Calculated properties

Task: estimate the r2SCAN+rVV10 result for CsCuHgS₂ (cesium copper mercury sulfide) (P2/c, monoclinic).
Answer: electric field gradient Vzz at Cs 6.03 ×10²¹ V/m², quadrupole asymmetry parameter for cesium 0.29, magnitude of the Cs quadrupole coupling constant 0.500 MHz, position of the highest-frequency peak in the cesium NQR spectrum 0.106 MHz, electric field gradient Vzz at Cu -10.8 ×10²¹ V/m² and quadrupole asymmetry parameter for copper 0.31